Calculated properties

Task: estimate the DFT (PBEsol) result for AlGaSSe2 [Cc, No. 9].
Answer: volume of the unit cell (Z = 4) 470.5 Å³

Task: estimate the DFT (PBEsol) result for MoTa9 [C2/m, No. 12].
Answer: volume of the conventional unit cell (Z = 2) 347.7 Å³

Q: What does vdW-DF2 give for Rh3P3I5Cl [P31m]?
A: The unit cell volume (Z = 1) is 338.1 Å³.

Q: What does SCAN+rVV10 give for In2SeBr3Cl [Fmm2]?
A: The cell volume (28 atoms) is 913.5 Å³ and the volume per atom is 32.62 Å³.

Task: estimate the r²SCAN+D3(BJ) result for SSc2Te2 [R-3m, No. 166].
Answer: unit cell volume (hexagonal axes) 388.6 Å³, number of atoms in the cell 15 and volume per atom 25.91 Å³

Q: What does GFN1-xTB (tight binding) give for wurtzite InN [P6_3mc, No. 186]?
A: The unit-cell volume (Z = 2) is 69.66 Å³.

Q: What does DFT (PBE) give for CsF4H4I [I-4, No. 82]?
A: The volume of the conventional unit cell is 463.4 Å³, the number of atoms in the cell is 20 and the volume per atom is 23.17 Å³.

Task: estimate the DFT (PBEsol) result for Ti2WAl [P4/mmm].
Answer: unit cell volume (Z = 1) 62.94 Å³

Task: estimate the PET-MAD-S 1.6 (machine-learned potential) result for CsCl-type AlPt.
Answer: volume of the conventional unit cell (2 atoms) 29.05 Å³

Task: estimate the r2SCAN meta-GGA result for CaPt2Al3 [C2/m].
Answer: cell volume 654.8 Å³ and number of formula units Z 6

Task: estimate the WC result for Ca3CdF8 [Pm-3m, No. 221].
Answer: volume of the unit cell (12 atoms) 159.1 Å³ and volume per atom 13.26 Å³

Q: What does SevenNet-0 (machine-learned potential) give for ordered SrAu5Al0.5Ga0.5 [P-4m2, No. 115]?
A: The unit-cell volume is 286.9 Å³ and the number of atoms in the cell is 14.

Q: What does OFR2 give for ordered Ba0.5Ca0.5InAlTe4 [P422, No. 89]?
A: The volume of the unit cell is 479.8 Å³, the number of atoms in the cell is 14 and the volume per atom is 34.27 Å³.

Q: What does r²SCAN+rVV10 give for Cs2GdTe4Y [P-3m1, No. 164]?
A: The volume of the conventional unit cell (Z = 1) is 313.0 Å³ and the volume per atom is 39.12 Å³.

Task: estimate the DFT (PBEsol) result for Sc4SeTe7Tl4 [R3m, No. 160].
Answer: cell volume V (hexagonal axes) 1419 Å³ and number of formula units Z 3

Task: estimate the SCAN+rVV10 result for CrB-type BNb.
Answer: unit cell volume 90.64 Å³, number of atoms in the cell 8 and volume per atom 11.33 Å³

Task: estimate the r2SCAN meta-GGA result for Ag2ZnSiO4 [C222].
Answer: volume of the conventional unit cell 223.7 Å³ and number of formula units Z 2

Task: estimate the TPSS result for Cs2F6Ni [Fm-3m, No. 225].
Answer: volume of the unit cell (36 atoms) 737.4 Å³ and volume per atom 20.48 Å³

Task: estimate the DFT (PBE) result for ordered Hf0.5Zr0.5Si2 [F222, No. 22].
Answer: unit cell volume 394.3 Å³ and number of atoms in the cell 24

Q: What does r²SCAN+rVV10 give for Nb2SSe3 [P-6m2, No. 187]?
A: The volume of the unit cell is 262.6 Å³, the number of formula units Z is 2 and the volume per atom is 21.88 Å³.

Q: What does rSCAN give for rutile F2Mg?
A: The unit cell volume (6 atoms) is 63.92 Å³.

Q: What does r2SCAN meta-GGA give for cubic O6Pb2ScTa [Fm-3m, No. 225]?
A: The unit cell volume is 540.5 Å³ and the number of atoms in the cell is 40.

Q: What does r2SCAN meta-GGA give for CaLaTaO4F2 [P-1]?
A: The cell volume (18 atoms) is 249.3 Å³.

Task: estimate the HISS result for F6Rb2U [P-62m, No. 189].
Answer: conventional cell volume (9 atoms) 152.3 Å³

Task: estimate the HSE06 hybrid DFT result for AlMo2 [Cmcm, No. 63].
Answer: volume of the unit cell (Z = 4) 182.5 Å³

Task: estimate the DFT-LDA result for Ag3KS2Se2Zr [Cmm2, No. 35].
Answer: unit cell volume (18 atoms) 453.1 Å³

Q: What does DFT (PBE) give for KLiNb2O6 [R3]?
A: The unit cell volume (hexagonal axes) is 467.2 Å³ and the number of formula units Z is 3.

Q: What does EAM (force field) give for fluorite-type Al2Cu?
A: The unit cell volume is 182.0 Å³ and the number of atoms in the cell is 12.

Q: What does r2SCAN meta-GGA give for FeNiAs4 [P2/m]?
A: The conventional cell volume (Z = 1) is 94.38 Å³.

Q: What does SevenNet-l3i5+D3(BJ) (machine-learned potential) give for Ba2Se3SiTe [P2_1/m, No. 11]?
A: The conventional cell volume is 436.6 Å³ and the number of formula units Z is 2.

Task: estimate the DFT (PBEsol) result for Cl5FGaTl [P1, No. 1].
Answer: unit cell volume (8 atoms) 176.3 Å³

Q: What does DFT-LDA give for rock-salt AgCl [Fm-3m]?
A: The volume of the unit cell is 153.9 Å³, the number of atoms in the cell is 8 and the volume per atom is 19.23 Å³.